Simulation summary

- tetragonal CuMg2AlTe4 (I-4, No. 82): DFT (r2SCAN) K0 45 GPa
- Y6Se3S2 (R-3m): r2SCAN+rVV10 K0 81 GPa
- BaSr2Ti2O7 (I4/mmm): DFT (r2SCAN) K0 150 GPa
- triclinic C42H24N16Se2 (P-1, No. 2): rVV10 K0 14 GPa
- tetragonal Ba2SmCu3O6 (P4/mmm, No. 123): DFT (r2SCAN) K0 105 GPa
- cubic NbV2W (Fm-3m, No. 225): DFT (r2SCAN) K0 218 GPa